Calculated properties

| Crystal | Symmetry | Case | Functional | Remark | Result | experiment |
|---|---|---|---|---|---|---|
| Ti6CoSn2 | P-62m | - | DFT (r2SCAN) | - | Bader volume averaged over Ti sites 13.1 Å^3; Bader volume averaged over Co sites 21.4 Å^3; Bader volume averaged over Sn sites 28.8 Å^3 | - |
| AgAu$_2$Ca$_4$Pt | R$\bar{3}$m | - | DFT (r2SCAN) | - | bulk resistivity times mean free path along the axis where the product is largest 11.9 ×10⁻¹⁶ Ω m² | - |
| MnAl2I6Cl2 | C2/m | - | r2SCAN+U+rVV10 | - | total magnetic moment per atom 0.00 μB/atom | - |
| non-crystalline 29.9Ta$_2$O$_5$·49.4TiO$_2$·20.8GeO$_2$ | - | - | r2SCAN+rVV10 | a learned potential made the glass | dens. 5.756 g/cm3; Young's modulus 91.755 GPa; average coordination number of the cations 5.397; mean bond length ⟨d⟩ 1.923 angstrom; energy of formation ΔE$_f$ -2.910 eV per atom | - |
| BaCo$_2$Ga$_5$ | Immm | - | SevenNet-l3i5 (machine-learned potential) | - | compression modulus 56 GPa | - |
| beta-B$_2$HfO$_5$ | - | - | DFT (r2SCAN) | - | constant-volume specific heat (Cv, 298 K) 0.389 J/g·K | - |
| Mo$_2$RuV$_3$ | P4/mmm | - | DFT (r2SCAN) | - | density of states at the Fermi level 0.64 per eV per atom | - |
| TiO$_2$(101) [I4$_1$/amd]/cubic GaN(110) junction | - | - | r2SCAN+rVV10 with HSE06 band edges | - | VBM of TiO$_2$ relative to GaN -1.71 eV; CBM of TiO$_2$ relative to GaN -1.12 eV | the interface of GaN with TiO2: valence band offset 0.09 eV (GaN's edge is the higher, oxidised Ti film, XPS), conduction band offset 0.34 eV (GaN's edge is the higher, oxidised Ti film, XPS) |
| Ga$_9$Ir$_2$La | P6/mmm | - | DFT (r2SCAN) | - | total magnetic moment per atom 0.01 μB/atom | - |
| InAsS3 | Pnma | S on As's site | r2SCAN+rVV10 with HSE06 band edges | - | E(+/0) - E$_{VBM}$ 0.71 eV; E$_{CBM}$ - E(+/0) 0.95 eV; E(0/-) - E$_{VBM}$ 0.81 eV; E$_{CBM}$ - E(0/-) 0.85 eV | - |
| LaNa$_2$O$_6$Pu | P2$_1$/c | - | r2SCAN+U | - | Pu 5f orbital occupancy per atom 4.7; band center ε_5f − E$_{VBM}$ of occupied Pu states -1.66 eV; O 2p orbital occupancy per atom 4.6; band center ε_2p − E$_{VBM}$ of occupied O states -1.68 eV | - |
| MnPF | P-1 | - | r2SCAN + SOC | - | MCA constant 0.30 MJ/m³; magneto-crystalline anisotropy energy E$_{MCA}$ 0.091 meV per magnetic atom | - |